Calculated properties

r2SCAN gives La4RhPt3 [Pmm2] a shortest La–Rh bond length of 2.85 Å, a shortest Pt–Pt distance of 3.00 Å and a shortest La–Pt bond length of 3.04 Å. r2SCAN+rVV10 predicts that KLiI2Br6 [P1, #1] has a shortest Li–Br bond length of 2.58 Å, a shortest I–Br bond length of 2.68 Å and a shortest K–Br bond length of 3.23 Å. r2SCAN predicts that ordered Ge0.5Si0.5O2 [I-4, #82] has a shortest Si–O bond length of 1.62 Å and a shortest Ge–O bond length of 1.74 Å. r2SCAN+U predicts that La3Cr2AmV2O12 [P2, #3] has a shortest V–O bond length of 1.95 Å, a shortest Cr–O bond length of 1.96 Å, a shortest Am–O bond length of 2.44 Å and a shortest La–O bond length of 2.49 Å. r2SCAN predicts that SrAu2Al [Pnma] has a shortest Au–Al bond length of 2.54 Å and a shortest Sr–Au bond length of 3.23 Å. r2SCAN+rVV10 predicts that Rb4Sm3BiS8 [R-3m, #166] has a shortest Sm–S bond length of 2.82 Å, a shortest Bi–S bond length of 2.84 Å and a shortest Rb–S bond length of 3.30 Å. r2SCAN predicts that VPt12Ga3 [P4/mmm, #123] has a shortest Pt–Ga bond length of 2.72 Å, a shortest Pt–Pt distance of 2.73 Å and a shortest V–Pt bond length of 2.73 Å. r2SCAN predicts that Y3Cu4Si4 [Immm, #71] has a shortest Si–Si distance of 2.40 Å, a shortest Cu–Si bond length of 2.45 Å, a shortest Y–Si bond length of 2.92 Å and a shortest Y–Cu bond length of 2.94 Å.